Calculations on ordered Mg0.75Zn0.25Au (No. 123) with PET-MAD-S 1.6 (machine-learned potential) yield a lowest zone-center optical phonon frequency (negative if imaginary) of 41.52 cm⁻¹.
With HSE12s, we obtain for RhSn2 (No. 140) a lowest zone-center optical phonon frequency (negative if imaginary) of 97.35 cm⁻¹.
With PBEsol, we obtain for ordered In0.5Al0.5P (No. 122) (-3% equibiaxial strain in (001)) a lowest zone-center optical phonon frequency (negative if imaginary) of 74.56 cm⁻¹.
Calculations on Sr2OPo (P4/nmm) with PBEsol yield a lowest zone-center optical phonon frequency (negative if imaginary) of 38.97 cm⁻¹, a mean clamped-ion dielectric constant of 6.081 and an orientationally averaged refractive index in the long-wavelength limit of 2.466.
With rev-vdW-DF2, we obtain for BaBiCaSn (No. 47) a lowest zone-center optical phonon frequency (negative if imaginary) of 49.55 cm⁻¹.
With rVV10, we obtain for Ga3InSe2Te2 (No. 160) (+0.5% equibiaxial strain in (0001)) a lowest zone-center optical phonon frequency (negative if imaginary) of 19.75 cm⁻¹.
Calculations on Heusler AlCu2Ti (under uniaxial strain of +3% in the [110] direction) with EAM (force field) yield a lowest zone-center optical phonon frequency (negative if imaginary) of 154.5 cm⁻¹.
Calculations on NbRu3 (No. 194) with r2SCAN yield a lowest zone-center optical phonon frequency (negative if imaginary) of -78.96 cm⁻¹.
With SevenNet-0 (machine-learned potential), we obtain for AlPd3Pt4 (No. 139) a lowest zone-center optical phonon frequency (negative if imaginary) of 54.64 cm⁻¹.
With PBEsol, we obtain for AlCNb2 (No. 166) ((0001) biaxial strain, ε∥ = +3%, ε⊥ = 0) a lowest zone-center optical phonon frequency (negative if imaginary) of 157.0 cm⁻¹.
With PET-OMat-S (machine-learned potential), we obtain for As2BaNi2 (No. 164) a lowest zone-center optical phonon frequency (negative if imaginary) of 74.91 cm⁻¹.
With r2SCAN, we obtain for As2NaO7Y (No. 5) (under uniaxial strain of +2% in the [100] direction) a lowest zone-center optical phonon frequency (negative if imaginary) of -34.89 cm⁻¹, a mean clamped-ion dielectric constant of 2.889 and an orientationally averaged refractive index in the long-wavelength limit of 1.700.